Crystal	Symmetry	Method	Bulk modulus [GPa]	lab value
Nb2Ni2SiGe	Imma	GGA-PBEsol	212	-
MgSiO$_3$	C2/c, No. 15	r²SCAN	107	MgSiO3 (perovskite, Pnma): bulk modulus 258 GPa (K' assumed 4, DAC powder XRD)
GaKAs$_4$	Pnma, No. 62	r²SCAN	34	-
CaNi(AsO4)(OH)	P212121	r2SCAN+U	102	-
CrVNb$_4$C$_2$N$_4$	Cm, No. 8	PET-OMat-S (machine-learned potential)	305	-
Ti$_3$N	R-3c, No. 167	GFN1-xTB (tight binding)	184	-
C$_4$H$_6$N$_4$	C2/c, No. 15	r2SCAN+rVV10	17	-
Mn$_2$LiNa$_3$O$_6$	C2/m, No. 12	r2SCAN+U	121	-
SnAgPdMg	F-43m, No. 216	r²SCAN	99	-
Mo$_2$InO$_4$	P-1, No. 2	r2SCAN+rVV10	62	-
ZnScY	P4/nmm, No. 129	r²SCAN	60	-
Ir$_2$FeW	I4/mmm, No. 139	r²SCAN	309	-
Rh$_3$Zr$_2$Ca	P4/mmm, No. 123	r²SCAN	114	-
pyrite FeS2	Pa-3	r2SCAN+rVV10	162	bulk modulus 143 GPa (pyrite, 298 K, DAC XRD compression)
Bi$_2$Mg$_2$SrO$_8$	R-3, No. 148	MACE-MPA-0 (machine-learned potential)	50	-
Sr2YRh4Sb3	P-4m2	r²SCAN	98	-